HSE gives In3CrO6 [R-3] a theoretical band gap of 2.98 eV. r²SCAN+rVV10 predicts that rubidium lithium aluminum antimonide (Rb2LiAlSb2) [Ibam] has a nearest neighbours (Al–Sb) of 2.74 Å, a nearest neighbours (Li–Sb) of 2.94 Å and a nearest neighbours (Rb–Sb) of 3.63 Å. r²SCAN gives Bi2ClO4Pr [P4/mmm] (remark: without LO-TO splitting) a top optical phonon of 525 cm⁻¹. r²SCAN+U predicts that silver manganese plutonium oxide (Ag2MnPuO6) [P-1] has an energy of formation of -1.55 eV per atom. r²SCAN predicts that MgZrZnIn [Pmmm] has an electrons per atom (filled shells, In 5p) of 2.9 and a band centre from the Fermi level (filled shells, In 5p) of -2.63 eV. r²SCAN gives Bi2HoIO4 [P4/mmm] (at 300 K) a lattice thermal conductivity within one 100 nm grain (a) of 5.8 W/(m K), a lattice thermal conductivity within one 100 nm grain (b) of 5.8 W/(m K) and a lattice thermal conductivity within one 100 nm grain (c) of 0.81 W/(m K). HSE predicts that interstitial phosphorus diffusion in yttrium oxide (Y2O3) [Ia-3] (bixbyite, q=+5) (remark: r2SCAN's barrier changed by -0.50 eV from the smaller supercell to the larger, so it may not be converged in the cell's size) has a migration barrier (in all three dimensions) of 2.65 eV. r²SCAN+U predicts that AcGeMoO6 [P312] has a field gradient Vzz (Ac) of -10.4 ×10²¹ V/m², a field gradient's asymmetry (Ac) of 0.01, a field gradient Vzz (Ge) of -0.169 ×10²¹ V/m², a field gradient's asymmetry (Ge) of 0.30, a quadrupole coupling size (Ge) of 0.801 MHz and a highest NQR line (Ge) of 0.132 MHz. r²SCAN gives LaCoZn intermetallic [C2/m] a bulk modulus of 55 GPa. r²SCAN predicts that barium ruthenium phosphide (Ba3Ru2P4) [I4/mmm] has a density of 4.79 g/cm³, an energy above competing phases of 303 meV/atom, a cohesive energy of 4.43 eV/atom and a states at Fermi level of 0.51 per eV per atom. r²SCAN+rVV10 gives BiO8SbSc2 [P2/c] an energy of formation of -2.41 eV per atom. r²SCAN+rVV10 gives CrH2C4PO4 [Cmce] a rms displacement at 298 K (C, a) of 0.143 Å, a rms displacement at 298 K (C, b) of 0.164 Å, a rms displacement at 298 K (C, c) of 0.151 Å, a rms displacement at 298 K (P, a) of 0.144 Å, a rms displacement at 298 K (P, b) of 0.135 Å and a rms displacement at 298 K (P, c) of 0.159 Å.